Computed values

Compound; Symmetry; Method; Result
monoclinic C13H9CoN5O5; C2/c; r2SCAN+rVV10; mean Co spin magnetic moment including the spin polarization it induces 3 μB
trigonal Mg5MnSb4; P3m1; DFT-r2SCAN; mean Mn spin magnetic moment including the spin polarization it induces 4.82 μB
orthorhombic Ca2CuO3; Immm; DFT-r2SCAN; mean Cu spin magnetic moment including the spin polarization it induces 0.58 μB
trigonal CsGdCr2O8; P-3m1; DFT-r2SCAN; mean Gd spin magnetic moment including the spin polarization it induces 7 μB
tetragonal GaCrWO6; P42nm; r2SCAN+U; mean Cr spin magnetic moment including the spin polarization it induces 3 μB
monoclinic Ba4La2RuSbO12; C2/m; DFT-r2SCAN; mean Ru spin magnetic moment including the spin polarization it induces 3 μB
PbRuF6; P-1; DFT-r2SCAN; mean Ru spin magnetic moment including the spin polarization it induces 2 μB
double perovskite Cs2AgCrBr6; -; r2SCAN+U+rVV10; mean Cr spin magnetic moment including the spin polarization it induces 3 μB
monoclinic La2Cr2Si2N; C2/m; DFT-r2SCAN; mean Cr spin magnetic moment including the spin polarization it induces 2.76 μB
monoclinic NaFeF4; P21/c; r2SCAN+U; mean Fe spin magnetic moment including the spin polarization it induces 5 μB
KEuP3O9; P-6c2; r2SCAN+U; mean Eu spin magnetic moment including the spin polarization it induces 6.99 μB
rhombohedral SmFe3(BO3)4; R32; r2SCAN+U; mean Fe spin magnetic moment including the spin polarization it induces 5 μB
tetragonal LaFeGe3; I4mm; DFT-r2SCAN; mean Fe spin magnetic moment including the spin polarization it induces 1.19 μB
triclinic Mg2FeO3; P-1; DFT-r2SCAN; mean Fe spin magnetic moment including the spin polarization it induces 3.95 μB
monoclinic Rb3Cd2CrCl9; C2/m; r2SCAN+U+rVV10; mean Cr spin magnetic moment including the spin polarization it induces 4 μB
cubic Ca3Fe4P4; I-43m; DFT-r2SCAN; mean Fe spin magnetic moment including the spin polarization it induces 2.29 μB
triclinic FrNi(SeO4)2; P-1; r2SCAN+U; mean Ni spin magnetic moment including the spin polarization it induces 1 μB
tetragonal V2O(PO4); I41/amd; DFT-r2SCAN; mean V spin magnetic moment including the spin polarization it induces 2.49 μB
V2WS6; C2/m; DFT-r2SCAN; mean V spin magnetic moment including the spin polarization it induces 0.76 μB
triclinic C10H10MnN8O6; P-1; r2SCAN+rVV10; mean Mn spin magnetic moment including the spin polarization it induces 5 μB
Ca2HfWO6; P21/c; r2SCAN+U; mean W spin magnetic moment including the spin polarization it induces 2 μB
CaLa2IrO6; P21/c; DFT-r2SCAN; mean Ir spin magnetic moment including the spin polarization it induces 1 μB
monoclinic Ca2Ag2F7; C2/m; DFT-r2SCAN; mean Ag spin magnetic moment including the spin polarization it induces 0.50 μB